Simulation summary

At the r²SCAN+rVV10 level, AuSe6Br2 (space group P-1) shows a cell volume of 244.1 Å³ and a number of atoms in the cell of 9.

According to r²SCAN+rVV10, La2PNSe4 (space group P2_1) has a conventional cell volume of 1886 Å³, a number of atoms in the cell of 80 and a volume per atom of 23.57 Å³.